At the r2SCAN meta-GGA level, RhTaGe [P-6m2] shows a number of electrons in occupied 4p states per Ge atom of 2.9 and a normalized first moment of the occupied Ge 4p projected density of states about EF of -4.42 eV. According to r2SCAN meta-GGA, In2ZnMg6 [P42/mnm] has a resistivity × MFP, worst axis of 11.7 ×10⁻¹⁶ Ω m². At the r²SCAN+rVV10 level, Sr2SbO2Te2 [C2/m] shows an electric field gradient Vzz at Sr of -5.62 ×10²¹ V/m², a quadrupole asymmetry parameter for strontium of 0.88, an unsigned quadrupole coupling constant (QCC) of Sr of 41.5 MHz, a frequency of the uppermost Sr NQR line of 6.46 MHz, an electric field gradient Vzz at Sb of 5.90 ×10²¹ V/m² and a quadrupole asymmetry parameter for antimony of 0.66. At the r2SCAN meta-GGA level, Co2Sc2Si [Immm] shows an intraband plasma frequency of 3.43 eV, a root-mean-square Fermi velocity of 3.86 ×10⁵ m/s, a ρλ of 19.3 ×10⁻¹⁶ Ω m², a minimum plasma frequency of 1.96 eV, a max. plasma freq. of 5.10 eV and an electrical resistivity times electron mean free path (ρ·λ) for transport along the best axis of 9.82 ×10⁻¹⁶ Ω m². According to DFT-LDA, Zr4GaC2P [P-6m2] has a density of electronic states g(E) within roughly 0.2 eV on either side of the Fermi level of 0.428 states/eV per atom. According to r²SCAN+rVV10, amorphous Ge42S58 (remark: a learned potential made the glass) has a density (d) of 3.242 g/cm3, a Young's modulus E of 25.781 GPa, a mean coordination of 2.800, an average bond length of 2.288 angstrom and a formation energy E_f of -0.231 eV atom⁻¹. According to r2SCAN meta-GGA, RuNb3 [P4/mmm] has a real part ε1 of the complex permittivity for 633 nm light of -11 and an absorptive part ε2 of the complex permittivity for 633 nm light of 45. At the r²SCAN+rVV10 level, a (10-17)-oriented surface of ScAgS2 [R3m] shows a surface energy per unit area of 0.72 J/m^2. According to r²SCAN+rVV10, Ba2GeSe4 [Ama2] has a Ba-projected mean phonon frequency of 80 1/cm, a Ge-projected mean phonon frequency of 202 1/cm and a Se-projected mean phonon frequency of 128 1/cm. At the r²SCAN+rVV10 level, monoclinic HfZrO4 (10-2) [ferroelectric hafnia (210)] with a MoC (11-20) overlayer (remark: this method failed a lab check: work of separation) shows an ideal work of separation of 2.07 J/m^2. At the r²SCAN+rVV10 level, HgBa2S3 [Pnma] shows a ⟨q_Bader⟩(Ba) of 1.48 e, a ⟨q_Bader⟩(Hg) of 0.42 e and a ⟨q_Bader⟩(S) of -1.13 e. At the r²SCAN+U level, PaCo2Rb2O6 [Cm] shows a me* of 17.00 m₀. According to r2SCAN meta-GGA, NbCa2N3 [Cmc21] has a Ca root mean square displacement (1D RMSD) at 298 K of 0.083 angstrom, a Nb root mean square displacement (1D RMSD) at 298 K of 0.069 angstrom and a N root mean square displacement (1D RMSD) at 298 K of 0.086 angstrom. At the r2SCAN meta-GGA level, PdNbTa [P4/nmm] shows a heat of formation of -0.27 eV atom⁻¹. According to r2SCAN meta-GGA, Y3ZnAl2 [P-3m1] has a resistivity × MFP, worst axis of 23.8 ×10⁻¹⁶ Ω m². At the r2SCAN meta-GGA level, RuMgAgF6 [P-31c] shows a mean Ru spin magnetic moment including the spin polarization it induces of 1 μ_B. At the r2SCAN meta-GGA level, RuBi6O12 [P-1] shows a Bi root mean square displacement (1D RMSD) at 298 K of 0.090 angstrom, a Ru root mean square displacement (1D RMSD) at 298 K of 0.084 angstrom and an O root mean square displacement (1D RMSD) at 298 K of 0.115 angstrom. According to r²SCAN+rVV10, BiSbTe2 [P3m1] has a solar-weighted absorptance of an optically thick sample of 42 %, a T_vis of a 10 nm film of 8 %, a hyperbolic window width of 0.00 eV and an interband ε2 averaged over 800–2500 nm of 11. At the MACE-MPA-0 (machine-learned potential) level, SnMnRb2S4 [I-42m] shows a Debye temperature from elastic constants of 208.0 K. At the r2SCAN meta-GGA level, an Os3Mg/amorphous Al2O3 gate stack (remark: a learned potential made the glass; this method failed a lab check: effective work function on HfO₂) shows a WF_eff of 3.507 eV. According to r²SCAN+rVV10, C20H13N3S [P-1] has a density-of-states mass of conduction electrons of 3.1 m₀, an effective density of states at the conduction band edge at 300 K of 1.4e+20 cm^-3, a CB1–CB2 separation of 0.09 eV, an effective mass of holes of 2.5 m₀, a hole DOS mass mdh of 4.1 m₀ and an effective density of states at the valence band edge at 300 K of 2.1e+20 cm^-3. At the r²SCAN shifted to the HSE06 gap level, Pb8ZnB6O18 [R-3] shows a n(E ⊥ c) at 589 nm of 2.12 and a refractive index at 589 nm for light polarized along c of 2.03. According to r²SCAN+rVV10, C3H3AgN2O3S [P21/c] has an effective mass of electrons at an angle of 31° to the normal of the (100) plane of 1.4 m₀, an electron effective mass along the b axis of 1.6 m₀ and a me* at 4° from [10−1] of 3.3 m₀. At the BEEF-vdW level, Au3Ru [Cmmm] (lattice fixed to that of RuRh3) shows a softest optical mode frequency at q = 0 (negative if unstable) of 88.28 1/cm. According to r2SCAN meta-GGA, Ni2Fe3Mn3Zr4 [C2/m] has a shear elastic modulus of 82 GPa and an elastic modulus of 203 GPa. According to AM05, CrCl2 (chromium(II) chloride) [Pnnm] (remark: in its own antiferromagnetic order) has a net spin moment of 0.00 μ_B/atom. At the r2SCAN meta-GGA level, Tl4Y5Li4 [I4/m] shows an electric field gradient Vzz at Li of -0.09 ×10²¹ V/m², a quadrupole asymmetry parameter for lithium of 0.84, an unsigned quadrupole coupling constant (QCC) of Li of 0.087 MHz, a frequency of the uppermost Li NQR line of 0.048 MHz, an electric field gradient Vzz at Tl of 37.0 ×10²¹ V/m² and a quadrupole asymmetry parameter for thallium of 0.67. At the r2SCAN meta-GGA level, Ir3NiCa2As4 [P-4m2] shows a hyperbolic window width of 0.00 eV and an interband ε2 averaged over 800–2500 nm of 37. According to r2SCAN meta-GGA, Ni8Zr3Sc [R3m] has a heat of formation of -0.42 eV atom⁻¹. According to DD-RSH-CAM, substitutional Al on the Zn site (Al_Zn) in WZnO3F2 [Cmcm] (remark: further charges may be stable) has a (+1/0) thermodynamic transition level above the valence band edge of 5.71 eV and a (+1/0) thermodynamic transition level below the conduction band edge of 1.09 eV. At the r2SCAN meta-GGA level, GaZnAg2Sr [Imm2] shows an imaginary part of the dielectric constant due to interband transitions at 3 eV of 4.5 and an imaginary part of the dielectric constant due to interband transitions at 5 eV of 4.1. According to r2SCAN meta-GGA, Ca11C2N10 [P42/mnm] has a second-order elastic constant C11 of 111 GPa, a second-order elastic constant C12 of 63.6 GPa, a second-order elastic constant C13 of 44.1 GPa, a second-order elastic constant C33 of 157 GPa, a second-order elastic constant C44 of 22.7 GPa and a second-order elastic constant C66 of 48.2 GPa.